Task: estimate the r2SCAN meta-GGA result for V2WMo [Fm-3m].
Answer: vanadium 3d density of states at the Fermi energy per eV per vanadium atom 0.67, tungsten 5d density of states at the Fermi energy per eV per tungsten atom 0.51 and molybdenum 4d density of states at the Fermi energy per eV per molybdenum atom 0.52

Task: estimate the r2SCAN meta-GGA result for hexagonal TiScGe [P-62m, no. 189].
Answer: scandium 3d density of states at the Fermi energy per eV per scandium atom 0.56, titanium 3d density of states at the Fermi energy per eV per titanium atom 0.83, germanium 4s density of states at the Fermi energy per eV per germanium atom 0.008 and germanium 4p density of states at the Fermi energy per eV per germanium atom 0.14

Task: estimate the r2SCAN meta-GGA result for tetragonal Ni9Cr2Ti [P4/mmm, no. 123].
Answer: titanium 3d density of states at the Fermi energy per eV per titanium atom 0.18, chromium 3d density of states at the Fermi energy per eV per chromium atom 1.09 and nickel 3d density of states at the Fermi energy per eV per nickel atom 0.72

Q: What does r2SCAN meta-GGA give for tetragonal Zn2Ni21B20 [I4/mmm, no. 139]?
A: The nickel 3d density of states at the Fermi energy per eV per nickel atom is 0.39, the zinc 3d density of states at the Fermi energy per eV per zinc atom is 0.005 and the boron 2p density of states at the Fermi energy per eV per boron atom is 0.14.

Q: What does r2SCAN meta-GGA give for hexagonal Ru3Y3Ge2Si [P-62m, no. 189]?
A: The yttrium 4d density of states at the Fermi energy per eV per yttrium atom is 0.20, the ruthenium 4d density of states at the Fermi energy per eV per ruthenium atom is 0.40, the germanium 4s density of states at the Fermi energy per eV per germanium atom is 0.005, the germanium 4p density of states at the Fermi energy per eV per germanium atom is 0.25 and the silicon 3p density of states at the Fermi energy per eV per silicon atom is 0.049.

Task: estimate the r2SCAN meta-GGA result for tetragonal AgIr3Sc4 [P4/mmm, no. 123].
Answer: scandium 3d density of states at the Fermi energy per eV per scandium atom 0.30, iridium 5d density of states at the Fermi energy per eV per iridium atom 0.17 and silver 4d density of states at the Fermi energy per eV per silver atom 0.047

Task: estimate the r2SCAN meta-GGA result for La2YRh [Cmcm].
Answer: lanthanum 5d density of states at the Fermi energy per eV per lanthanum atom 1.00, lanthanum 4f density of states at the Fermi energy per eV per lanthanum atom 0.092, yttrium 4d density of states at the Fermi energy per eV per yttrium atom 0.93 and rhodium 4d density of states at the Fermi energy per eV per rhodium atom 0.28

Task: estimate the r2SCAN meta-GGA result for MnFe2GaN [C2/m].
Answer: manganese 3d density of states at the Fermi energy per eV per manganese atom 0.41, iron 3d density of states at the Fermi energy per eV per iron atom 0.89, gallium 4s density of states at the Fermi energy per eV per gallium atom 0.023, gallium 4p density of states at the Fermi energy per eV per gallium atom 0.16 and nitrogen 2p density of states at the Fermi energy per eV per nitrogen atom 0.11

Q: What does r2SCAN meta-GGA give for tetragonal Pt2RhHf [P4/mmm, no. 123]?
A: The hafnium 5d density of states at the Fermi energy per eV per hafnium atom is 0.12, the rhodium 4d density of states at the Fermi energy per eV per rhodium atom is 1.16 and the platinum 5d density of states at the Fermi energy per eV per platinum atom is 0.71.

Q: What does r2SCAN+rVV10 give for orthorhombic Ag2CaSiTe4 [I222, no. 23]?
A: The silver 4d density of states at the Fermi energy per eV per silver atom is 0.012, the calcium 3d density of states at the Fermi energy per eV per calcium atom is 0.017, the silicon 3p density of states at the Fermi energy per eV per silicon atom is 0.003, the tellurium 5s density of states at the Fermi energy per eV per tellurium atom is 0.00 and the tellurium 5p density of states at the Fermi energy per eV per tellurium atom is 0.034.

Q: What does r2SCAN meta-GGA give for orthorhombic TiHf3N2 [Amm2, no. 38]?
A: The hafnium 5d density of states at the Fermi energy per eV per hafnium atom is 0.47, the titanium 3d density of states at the Fermi energy per eV per titanium atom is 0.74 and the nitrogen 2p density of states at the Fermi energy per eV per nitrogen atom is 0.085.

Q: What does r2SCAN meta-GGA give for tetragonal Ga3InRh4La2 [P-4m2, no. 115]?
A: The lanthanum 5d density of states at the Fermi energy per eV per lanthanum atom is 0.47, the lanthanum 4f density of states at the Fermi energy per eV per lanthanum atom is 0.067, the rhodium 4d density of states at the Fermi energy per eV per rhodium atom is 0.34, the indium 5s density of states at the Fermi energy per eV per indium atom is 0.064, the indium 5p density of states at the Fermi energy per eV per indium atom is 0.43 and the gallium 4s density of states at the Fermi energy per eV per gallium atom is 0.051.